Computed values

When TaAs in Cmcm is calculated with DFT-PBEsol, the volume of the conventional unit cell (Z = 12) is 399.7 Å³ and the volume per atom is 16.65 Å³.

When tetragonal In$_5$Ga$_2$Sb$_7$ in I$\bar{4}$m2, tetragonal is calculated with r2SCAN+D3(BJ), the volume of the conventional unit cell is 918.9 Å³ and the number of atoms in the cell is 28.

We ran HISS on orthorhombic NbPdGeSi in Pmn2$_1$, orthorhombic and found that its volume of the conventional unit cell is 129.7 Å³, its number of formula units Z is 2 and its volume per atom is 16.21 Å³.

When monoclinic Mg$_4$In$_2$AsPN$_8$ in Pm, monoclinic is calculated with DFT-PBEsol, the volume of the conventional unit cell (Z = 1) is 197.7 Å³.